{"formula": "Sc4Ru3Al", "sg": "R-3m", "case": "(0001)-oriented surface, a half layer of Al termination above Sc", "xc": "DFT (r2SCAN)", "mean of the two principal surface stresses (tension positive) [N/m]": 2.4}
{"formula": "Hg8Zn7VO16", "sg": "C2/m", "xc": "r2SCANh", "ΔEf [eV atom⁻¹]": -1.0}
{"formula": "2H-silicon carbide", "sg": "P63mc", "xc": "hybrid DFT (HSE06)", "calculated direct band gap [eV]": 5.113, "experimental value": "SiC (3C, F-43m): smallest direct gap 5.8 eV (X5v-X1c critical point transition, assigned with band calculation, reflectivity)"}
{"formula": "Pt2Te", "sg": "C2/m", "xc": "DFT (r2SCAN)", "resistivity–mean free path product along the worst axis [×10⁻¹⁶ Ω m²]": 15.7}
{"formula": "ordered FrBr0.8I0.2", "sg": "Immm", "xc": "hybrid DFT (HSE06)", "calculated band gap [eV]": 4.4}
{"formula": "ScInVCl6", "sg": "P-31c", "xc": "r2SCAN+U+rVV10", "NN Sc–Cl separation [Å]": 2.49, "NN V–Cl separation [Å]": 2.49, "NN In–Cl separation [Å]": 3.12}
{"formula": "Cs2NaInCl6", "sg": "Fm-3m", "xc": "DFT (r2SCAN)", "ΔEf [eV atom⁻¹]": -2.0}
{"formula": "CsLiOsO4", "sg": "I-4", "xc": "DFT-PBEsol", "elastic stiffness coefficient c44 [GPa]": 4.40, "Hill-averaged Poisson ratio": 0.318, "longitudinal wave velocity of the polycrystalline aggregate [km/s]": 2.414, "aggregate shear-wave velocity VS [km/s]": 1.248, "θD from the mean sound velocity [K]": 150.7}